{"compound": "orthorhombic B6Nb2Ti2V", "space_group": "Cmmm", "method": "r2SCAN", "DOS at EF [per eV per atom]": 0.21}
{"compound": "tetragonal CoGa5U", "space_group": "P4/mmm", "method": "r2SCAN", "DOS at EF [per eV per atom]": 0.46}
{"compound": "hexagonal S2SnTa", "space_group": "P-6m2", "method": "r2SCAN", "DOS at EF [per eV per atom]": 0.26}
{"compound": "monoclinic Au2HfPd2", "space_group": "C2/m", "method": "r2SCAN", "DOS at EF [per eV per atom]": 0.43}
{"compound": "orthorhombic Bi2Co2Hf7", "space_group": "Imm2", "method": "r2SCAN", "DOS at EF [per eV per atom]": 0.74}
{"compound": "LuCu5", "space_group": "F-43m", "method": "r2SCAN", "DOS at EF [per eV per atom]": 0.54}
{"compound": "monoclinic Ge2Sn5Sr4", "space_group": "P2/m", "method": "r2SCAN", "DOS at EF [per eV per atom]": 0.43}
{"compound": "tetragonal AuMn2Pd9", "space_group": "P4/mmm", "method": "r2SCAN", "DOS at EF [per eV per atom]": 0.83}
{"compound": "EuMo6Se8", "space_group": "R-3", "method": "r2SCAN", "DOS at EF [per eV per atom]": 0.64}
{"compound": "orthorhombic Al6Ni", "space_group": "Cmcm", "method": "r2SCAN", "DOS at EF [per eV per atom]": 0.40}
{"compound": "SrIn2Al2", "space_group": "I4/mmm", "method": "r2SCAN", "DOS at EF [per eV per atom]": 0.18}
{"compound": "Ca2Au5Ga3", "space_group": "Cmc21", "method": "r2SCAN", "DOS at EF [per eV per atom]": 0.35}
{"compound": "rhombohedral AlZn", "space_group": "R-3m", "method": "r2SCAN", "DOS at EF [per eV per atom]": 0.29}
{"compound": "orthorhombic BaPdPtSr", "space_group": "Amm2", "method": "r2SCAN", "DOS at EF [per eV per atom]": 0.094}
{"compound": "MoPd2Ag", "space_group": "P4/mmm", "method": "r2SCAN", "DOS at EF [per eV per atom]": 0.55}
{"compound": "tetragonal Ga3La2Pt4Y", "space_group": "P-4m2", "method": "r2SCAN", "DOS at EF [per eV per atom]": 0.58}